vdW-DF2 gives CdTe₃Zn₂ (No. 44) a hole effective mass (harmonic mean over directions) of 0.144 m_0.
r2SCAN gives AuCu₃Sc₂ (No. 99) a Sc-3d N(EF) per eV per Sc atom of 0.49, a Cu-3d N(EF) per eV per Cu atom of 0.036 and an Au-5d N(EF) per eV per Au atom of 0.036.